With r²SCAN+U, we obtain for tetragonal Cu1 Na1 O1 (I4/mmm, tetragonal) a total magnetic moment of 0.00 μB/formula unit.
Calculations on hexagonal rhodium monotelluride (P63/mmc, hexagonal) with r²SCAN+rVV10 yield a total magnetic moment per formula unit of 0.00 μ_B.
Calculations on orthorhombic B2 O5 Si1 (Pbam, orthorhombic) with r2SCAN meta-GGA yield a net moment per formula unit of 0.00 μB.
With r²SCAN+U+rVV10, we obtain for Ni2V4MoO15 (P-1) (remark: the magnetic order is undecided) a net magnetic moment of 0.00 μB per formula unit.
Calculations on tetragonal Co1 Ni3 O4 Te4 (I4mm, tetragonal) with GGA-PBEsol (remark: another spin order may be lower) yield a magnetic moment of 1.19 μB/formula unit.
With r2SCAN meta-GGA, we obtain for chalcopyrite TlCuS2 (I-42d) a M_tot of 0.00 μB per formula unit.
With r2SCAN meta-GGA, we obtain for tetragonal Br5 K2 Pt1 (P4/m, tetragonal) a total spin moment of 0.00 μB/formula unit.
Calculations on orthorhombic As1 Ge1 Se1 (Pnna, orthorhombic) with r²SCAN+rVV10 yield a magnetic moment per formula unit of 0.00 μB.
Calculations on monoclinic Mn3 Nb1 Os1 (P21, monoclinic) with r2SCAN meta-GGA yield a magnetic moment of 0.03 μB per formula unit.
Calculations on orthorhombic Ac1 Ir2 P1 (Cmcm, orthorhombic) with r2SCAN meta-GGA yield a magnetic moment per formula unit of 0.00 μB.
Calculations on Bi2Ti4O11 (C2/c) with HSE06 hybrid DFT yield a magnetic moment of 0.00 μB/formula unit.
With r2SCAN meta-GGA, we obtain for Li2YScC2 (F-43m) a total magnetic moment per formula unit of 0.00 μ_B.
With r2SCAN meta-GGA, we obtain for orthorhombic B4 Nb3 (Immm, orthorhombic) a magnetic moment of 0.00 μB/formula unit.
Calculations on monoclinic F5 Ni1 Zn1 (P21/c, monoclinic) with PBE+U yield a net moment of 0.00 μB/formula unit.
Calculations on tetragonal As1 K1 Mn2 S1 (I4mm, tetragonal) with r2SCAN meta-GGA yield a magnetic moment of 0.00 μB/formula unit.
With HSE06 hybrid DFT, we obtain for V2Pd3Pt3 (Fmmm) (remark: another spin order may be lower) a net magnetic moment of 3.17 μB per formula unit.
Calculations on rhombohedral Ag1 F2 Na1 (R-3m, rhombohedral) with r2SCAN meta-GGA yield a magnetic moment of 0.00 μB per formula unit.
Calculations on rhombohedral Bi2 Ca1 Te4 (R-3m, rhombohedral) with rev-vdW-DF2 yield a total magnetic moment of 0.00 μB/formula unit.
With r²SCAN+rVV10, we obtain for Zr7P6Te2 (P-3m1) a total spin moment of 0.00 μB/formula unit.
Calculations on ScZnSb (P4/nmm) with r²SCAN+rVV10 yield a net moment per formula unit of 0.00 μB.
With BLYP, we obtain for Mn2Fe3Co5 (P4/mmm) (remark: another spin order may be lower) a magnetic moment per formula unit of 7.92 μB.
Calculations on NbPt2Sn2 (P3m1) with r2SCAN meta-GGA yield a net moment of 0.00 μB/formula unit.
Calculations on cubic perovskite SrVO3 with SCAN (remark: doubtful) yield a total spin moment of 1.00 μB/formula unit.
Calculations on Sr3HfTiMnO9 (P3m1) with DD-r²SCANH (remark: another spin order may be lower) yield a net magnetic moment of 3.0 μB per formula unit.